{"compound": "monoclinic GaSiO3", "space_group": "C2/c", "method": "hybrid DFT (HSE06)", "calculated bandgap [eV]": 4.25}
{"compound": "tetragonal ZnGaAlSe4", "space_group": "I-4", "system": "electron carriers", "method": "r2SCAN+SOC", "thermoelectric power (TEP) at 600 K with doping of 1e+18 per cubic centimetre [μV/K]": -388, "thermoelectric power (TEP) at 600 K with doping of 1e+19 per cubic centimetre [μV/K]": -204, "thermoelectric power (TEP) at 600 K with doping of 1e+20 per cubic centimetre [μV/K]": -104}